First-principles data

r2SCAN+SOC run on klockmannite CuSe [P63/mmc] (remark: The undoped crystal's own electrons and holes change the coefficient by 10 μV/K or more up to 10²¹ per cm³ at 300 K, up to 10²¹ at 600 K and up to 10²¹ at 900 K, and the second set's often at heavier doping and lower temperature too. Those values hang on the overlap, and on giving electrons and holes the same relaxation time. r2SCAN can close a real gap) finished: undoped Seebeck coefficient (300 K) = 8 μV/K, undoped Seebeck coefficient (600 K) = 16 μV/K, undoped Seebeck coefficient (900 K) = 25 μV/K
r2SCAN+SOC run on Ag2Mg2TeO6 [C2/m] finished: undoped Seebeck coefficient (900 K) = -559 μV/K
HSE06+SOC run on In5As3S3 [Pmm2] finished: undoped Seebeck coefficient (a, 600 K) = 48 μV/K, undoped Seebeck coefficient (a, 900 K) = 50 μV/K, undoped Seebeck coefficient (b, 600 K) = -915 μV/K, undoped Seebeck coefficient (b, 900 K) = -646 μV/K, undoped Seebeck coefficient (c, 600 K) = -556 μV/K, undoped Seebeck coefficient (c, 900 K) = -388 μV/K
HSE06+SOC run on barium indium phosphide (Ba3In2P4) [C2/c] finished: undoped Seebeck coefficient (900 K) = 115 μV/K
HSE06+SOC run on BaGaAsO [P63mc] finished: undoped Seebeck coefficient (a, 900 K) = -651 μV/K
r2SCAN+SOC run on K3MnCrO8 [R3m] (remark: The undoped crystal's own electrons and holes change the coefficient by 10 μV/K or more up to 10¹⁹ per cm³ at 900 K, and the second set's often at heavier doping and lower temperature too. Those values hang on the gap, and on giving electrons and holes the same relaxation time. r2SCAN usually makes a gap too narrow. HSE06 gives these bands a gap of 2.05 eV) finished: undoped Seebeck coefficient (600 K) = 719 μV/K, undoped Seebeck coefficient (900 K) = 483 μV/K
r2SCAN+SOC run on InGaAs2 [I-42d] (remark: The undoped crystal's own electrons and holes change the coefficient by 10 μV/K or more up to 10¹⁸ per cm³ at 600 K and up to 10¹⁹ at 900 K, and the second set's often at heavier doping and lower temperature too. Those values, of which some even have their sign reversed, hang on the gap, and on giving electrons and holes the same relaxation time. r2SCAN usually makes a gap too narrow. HSE06 gives these bands a gap of 0.80 eV) finished: undoped Seebeck coefficient (300 K) = -601 μV/K, undoped Seebeck coefficient (600 K) = -287 μV/K, undoped Seebeck coefficient (900 K) = -185 μV/K
HSE06+SOC run on silver rhodium sulfide (AgRhS2) [R-3m] finished: undoped Seebeck coefficient (900 K) = -670 μV/K